First-principles data

At the r²SCAN+U level, tetragonal CuMn2O4 (copper manganite) [I41/amd, #141] shows a density ρ of 5.34 g/cm3, a formation energy ΔEcp relative to the most competing phases of 25 meV atom⁻¹ and a N(EF) of 0.31 per eV per atom. Experiment gives CuMn2O4 (Fd-3m) a density of 5.01 g/cm³.
According to DFT (r2SCAN), Sr2AgAuP2 [Pmma] has a density ρ of 6.46 g/cm3, a formation energy ΔEcp relative to the most competing phases of 5 meV atom⁻¹, an E_coh per atom of 3.74 eV per atom and a N(EF) of 0.00 per eV per atom.
At the DFT (r2SCAN) level, tetragonal intermetallic Mn4CuAl3 [I4/mmm, #139] shows a density ρ of 5.64 g/cm3, a formation energy ΔEcp relative to the most competing phases of 53 meV atom⁻¹, an E_coh per atom of 3.66 eV per atom and a N(EF) of 0.56 per eV per atom.
At the DFT (r2SCAN) level, NaCoGeO4 [P-6] (no spin) shows a density ρ of 5.57 g/cm3 and an E_coh per atom of 4.68 eV per atom.
According to DFT (PBE), AuIrF7 [Imma] has a density ρ of 4.41 g/cm3, a formation energy ΔEcp relative to the most competing phases of 40 meV atom⁻¹ and an E_coh per atom of 3.34 eV per atom.
According to r²SCAN+U, orthorhombic lithium cobalt aluminum oxide LiCo2AlO4 [Cmmm, #65] has a density ρ of 4.96 g/cm3 and a formation energy ΔEcp relative to the most competing phases of 21 meV atom⁻¹.
According to DFT (PBEsol), fluorite-type PtGa2 [Fm-3m, #225] (+1% biaxial strain in the (110) plane) has a density ρ of 10.65 g/cm3, a ⟨dNN⟩ of 2.565 Å, a shortest Pt nearest-neighbour distance of 2.565 Å, a maximum first-shell bond length around platinum of 2.573 Å and a perpendicular strain ε⊥ along the (110) normal of -1.502 %.
At the r²SCAN+rVV10 level, RbPaS3 [Pm-3m] shows a density ρ of 4.77 g/cm3 and an E_coh per atom of 5.19 eV per atom.
According to DFT (PBE), MgNi2Sb [Fm-3m] has a density ρ of 7.40 g/cm3, a formation energy ΔEcp relative to the most competing phases of 78 meV atom⁻¹, an E_coh per atom of 3.65 eV per atom and a N(EF) of 0.45 per eV per atom.
At the DFT (PBE) level, D019 Co3Pt shows a density ρ of 12.62 g/cm3, a formation energy ΔEcp relative to the most competing phases of -50 meV atom⁻¹, an E_coh per atom of 5.24 eV per atom and a N(EF) of 0.57 per eV per atom.
According to r²SCAN+U, triclinic Cs3NiO2(O2)2 [P-1, #2] has a density ρ of 3.84 g/cm3.
At the DFT (r2SCAN) level, Ti6Mn7H2 [C2/m] shows a density ρ of 5.68 g/cm3, an E_coh per atom of 3.87 eV per atom and a N(EF) of 0.64 per eV per atom.
According to DFT (r2SCAN), Li4Pt2PbSi [I-42d] has a density ρ of 9.24 g/cm3, a formation energy ΔEcp relative to the most competing phases of 2 meV atom⁻¹, an E_coh per atom of 3.77 eV per atom and a N(EF) of 0.29 per eV per atom.
According to DFT (r2SCAN), monoclinic chromium iron phosphide CrFeP2 [P21/m, #11] (no spin) has a density ρ of 6.10 g/cm3, an E_coh per atom of 4.10 eV per atom and a N(EF) of 0.976 per eV per atom.
At the r²SCAN+U level, rhombohedral strontium manganese oxide Sr4MnO5 [R-3m, #166] shows a density ρ of 5.11 g/cm3.
At the r²SCAN+rVV10 level, rhombohedral lanthanum bismuth telluride LaBiTe3 [R-3m, #166] shows a density ρ of 6.50 g/cm3, a formation energy ΔEcp relative to the most competing phases of 95 meV atom⁻¹ and an E_coh per atom of 3.84 eV per atom.
At the DFT (r2SCAN) level, Tl2BiInS4 [Imma] shows a density ρ of 7.00 g/cm3, a formation energy ΔEcp relative to the most competing phases of 51 meV atom⁻¹ and an E_coh per atom of 3.13 eV per atom.
According to DFT (PBE), orthorhombic Cs2GeI4 [Cmcm, #63] has a density ρ of 4.06 g/cm3, a formation energy ΔEcp relative to the most competing phases of 11 meV atom⁻¹ and an E_coh per atom of 2.53 eV per atom.
According to r²SCAN+rVV10, rhombohedral radium barium telluride RaBaTe2 [R-3m, #166] has a density ρ of 5.70 g/cm3, a formation energy ΔEcp relative to the most competing phases of 2 meV atom⁻¹ and an E_coh per atom of 4.28 eV per atom.
At the DFT (r2SCAN) level, orthorhombic ordered K0.5Li0.5FeO2 [Ama2, #40] shows a density ρ of 3.00 g/cm3, a formation energy ΔEcp relative to the most competing phases of 21 meV atom⁻¹ and an E_coh per atom of 4.74 eV per atom.
According to DFT (r2SCAN), AgPaS3 [Cmcm] has a density ρ of 6.74 g/cm3, a formation energy ΔEcp relative to the most competing phases of -18 meV atom⁻¹ and an E_coh per atom of 4.91 eV per atom.
According to DFT (r2SCAN), cubic dizirconium carbide has a density ρ of 6.16 g/cm3, an E_coh per atom of 7.07 eV per atom and a N(EF) of 0.29 per eV per atom.
According to r²SCAN+rVV10, orthorhombic CsI2Br (cesium bromodiiodide) [Pnma, #62] has a density ρ of 4.55 g/cm3, a formation energy ΔEcp relative to the most competing phases of -16 meV atom⁻¹ and an E_coh per atom of 2.35 eV per atom.
According to r²SCAN+rVV10, rhombohedral iron molybdenum fluoride FeMoF6 [R-3, #148] has a density ρ of 4.37 g/cm3, a formation energy ΔEcp relative to the most competing phases of -38 meV atom⁻¹ and an E_coh per atom of 4.69 eV per atom.